DFT (r2SCAN) predicts that CuGa5La (P4/mmm) has an Im ε_inter at ħω = 3 eV of 11 and an Im ε_inter at ħω = 5 eV of 6.4.

DFT (r2SCAN) predicts that Zr2MoGe6 (C222) has an Im ε_inter at ħω = 3 eV of 24 and an Im ε_inter at ħω = 5 eV of 15.

r2SCAN+rVV10 predicts that S3SiTe3Y8 (R-3m) has an Im ε_inter at ħω = 0.5 eV of 46, an Im ε_inter at ħω = 0.75 eV of 24, an Im ε_inter at ħω = 1 eV of 16, an Im ε_inter at ħω = 1.25 eV of 12, an Im ε_inter at ħω = 1.5 eV of 8.4 and an Im ε_inter at ħω = 2 eV of 10.

DFT (r2SCAN) gives AsBaPRh2 (I4mm) an Im ε_inter at ħω = 0.5 eV of 26, an Im ε_inter at ħω = 0.75 eV of 15, an Im ε_inter at ħω = 1 eV of 17, an Im ε_inter at ħω = 1.25 eV of 17, an Im ε_inter at ħω = 1.5 eV of 13 and an Im ε_inter at ħω = 2 eV of 8.7.

DFT (r2SCAN) gives RuZnGe4 (I4/mcm) an Im ε_inter at ħω = 0.5 eV of 14, an Im ε_inter at ħω = 0.75 eV of 17, an Im ε_inter at ħω = 1 eV of 17, an Im ε_inter at ħω = 1.25 eV of 22, an Im ε_inter at ħω = 1.5 eV of 34 and an Im ε_inter at ħω = 2 eV of 29.

DFT (r2SCAN) gives IrNi2PdSi2 (P4mm) an Im ε_inter at ħω = 0.5 eV of 12, an Im ε_inter at ħω = 0.75 eV of 19, an Im ε_inter at ħω = 1 eV of 15, an Im ε_inter at ħω = 1.25 eV of 19, an Im ε_inter at ħω = 1.5 eV of 28 and an Im ε_inter at ħω = 2 eV of 20.

DFT (r2SCAN) gives Ni3Sn-type AlLa3 (P63/mmc) an Im ε_inter at ħω = 3 eV of 13 and an Im ε_inter at ħω = 5 eV of 6.0.

DFT (r2SCAN) gives CuScZn (P-6m2) an Im ε_inter at ħω = 3 eV of 7.1 and an Im ε_inter at ħω = 5 eV of 9.9.

DFT (r2SCAN) predicts that CrFe (P4/nmm) has an Im ε_inter at ħω = 3 eV of 26 and an Im ε_inter at ħω = 5 eV of 8.3.

DFT (r2SCAN) predicts that CuPt2Ti (Pmmn) has an Im ε_inter at ħω = 0.5 eV of 26, an Im ε_inter at ħω = 0.75 eV of 32, an Im ε_inter at ħω = 1 eV of 27, an Im ε_inter at ħω = 1.25 eV of 35, an Im ε_inter at ħω = 1.5 eV of 29 and an Im ε_inter at ħω = 2 eV of 29.

DFT (r2SCAN) predicts that CoSc2Sn2 (I41/amd) has an Im ε_inter at ħω = 3 eV of 15 and an Im ε_inter at ħω = 5 eV of 10.

DFT (r2SCAN) predicts that Ca3Ni4Al2 (C2/m) has an Im ε_inter at ħω = 3 eV of 8.6 and an Im ε_inter at ħω = 5 eV of 3.3.